With r2SCAN+rVV10, we obtain for Sr₂CuAlO₄ (P4/mmm) a unit cell volume of 107.8 Å³ and a number of atoms in the cell of 8. Calculations on zinc blende gallium antimonide (F4̄3m) with revTPSS yield a unit cell volume of 228.7 Å³ and a number of formula units Z of 4. Calculations on AsP5Te6 (Cm) with r2SCAN+D3(BJ) yield a conventional cell volume of 583.6 Å³, a number of atoms in the cell of 24 and a volume per atom of 24.32 Å³. Calculations on Y₃PtAl₃Sn₂ (P6̄2m) with HSE06 yield a unit cell volume of 196.3 Å³, a number of atoms in the cell of 9 and a volume per atom of 21.81 Å³. Calculations on BaAu2P4 (I4/mmm) with PBEsol yield a cell volume V of 297.0 Å³ and a number of atoms in the cell of 14. With MACE-MPA-0 (machine-learned potential), we obtain for Cd₄SnSe₅ (I4̄) a conventional cell volume (Z = 2) of 641.0 Å³. Calculations on Ca4Au5Ge3 (Pm) with r2SCAN+rVV10 yield a unit cell volume (12 atoms) of 252.7 Å³ and a volume per atom of 21.06 Å³. Calculations on NbMoAl6 (P4/mmm) with r2SCAN yield a unit cell volume (Z = 1) of 122.5 Å³. Calculations on LuScH₂Cl₂ (R3m) with r2SCAN+rVV10 yield a cell volume V (hexagonal axes) of 289.6 Å³ and a number of formula units Z of 3. Calculations on PtVO₂ (Cmc2₁) with r2SCAN+U yield a cell volume of 1124 Å³ and a number of atoms in the cell of 96. With PBE, we obtain for Pt₁₀AuAlAs₂ (Pmmm) a cell volume (14 atoms) of 228.9 Å³. Calculations on Pb₃Cd₅S₈ (P3m1) with r2SCAN yield a unit cell volume of 459.9 Å³ and a number of formula units Z of 1. With r2SCAN, we obtain for Zn₃AsI₃ (Pm) a volume of the conventional unit cell of 218.8 Å³, a number of atoms in the cell of 7 and a volume per atom of 31.25 Å³. Calculations on HfNb₃C₄ (Pm3̄m) with LDA yield a volume of the conventional unit cell of 88.66 Å³ and a number of atoms in the cell of 8. Calculations on TaIr (P4/mmm) with PET-OMAD-S (machine-learned potential) yield a volume of the unit cell (2 atoms) of 31.22 Å³. With MACE-MPA-0 (machine-learned potential), we obtain for V₂MoAu (P4/nmm) a volume of the conventional unit cell of 121.0 Å³, a number of atoms in the cell of 8 and a volume per atom of 15.13 Å³.